Simulation summary

Compound & Space group & Theory & Remark & Result \\
\hline
LuAuO2 & P63/mmc & r²SCAN & - & unit-cell volume 125.0 Å³; number of atoms in the cell 8; volume per atom 15.62 Å³ \\
Ti$_2$NbCo$_4$Ge$_4$ & Immm & r²SCAN & - & unit-cell volume (Z = 2) 297.5 Å³ \\
Ti$_3$Zn$_2$N & P4$_1$32 & GGA-PBEsol & - & unit-cell volume (24 atoms) 308.9 Å³; volume per atom 12.87 Å³ \\
Pb5GeSi2 & Cm & GGA-PBE & - & unit-cell volume 554.4 Å³; number of formula units Z 2; volume per atom 34.65 Å³ \\
Cs2SiF6 & Fm-3m & PET-OMat-S (machine-learned potential) & - & unit-cell volume (36 atoms) 741.5 Å³; volume per atom 20.60 Å³ \\
TiHfCN & P4/mmm & AM05 & - & unit-cell volume (4 atoms) 42.83 Å³ \\
FeAg3 & Pm-3m & r2SCAN+rVV10 & not the ground state & unit-cell volume (Z = 1) 64.70 Å³ \\
Bi$_2$S$_2$Te & Immm & PET-OMat-S (machine-learned potential) & - & unit-cell volume (Z = 2) 336.5 Å³; volume per atom 33.65 Å³ \\
CsP$_4$O$_6$Cl & P6/mmm & r2SCAN+rVV10 & - & unit-cell volume (Z = 1) 197.9 Å³ \\
CaCuP & P63/mmc & r²SCAN & - & unit-cell volume 110.0 Å³; number of formula units Z 2; volume per atom 18.33 Å³ \\
Pd$_3$S & Cmcm & r²SCAN & - & unit-cell volume 252.4 Å³; number of formula units Z 4; volume per atom 15.77 Å³ \\
vacancy-ordered double perovskite Rb2PtCl6 & Fm-3m & r²SCAN & - & unit-cell volume (Z = 4) 997.9 Å³ \\
Hf$_3$Ti$_2$N$_5$ & I4/mmm & GGA-PBEsol & - & unit-cell volume 213.8 Å³; number of formula units Z 2 \\
ScTaO$_4$ & C2/c & PET-OMAD-S (machine-learned potential) & - & unit-cell volume (24 atoms) 261.1 Å³; volume per atom 10.88 Å³ \\
YCo$_2$GeN & Cmcm & r²SCAN & - & unit-cell volume (Z = 4) 266.0 Å³ \\
WCl$_3$ & R$\bar{3}$ & r2SCAN+U & - & unit-cell volume (hexagonal axes) 618.5 Å³; number of formula units Z 6 \\